Calculated properties

When SnIn$_{3}$Ag$_{12}$ [P4/mmm, no. 123] is calculated with r²SCAN, the electronic DOS at the Fermi energy is 0.29 per eV per atom.
When CuPt$_{2}$Hf [Pmmn, no. 59] is calculated with r²SCAN, the electronic DOS at the Fermi energy is 0.37 per eV per atom.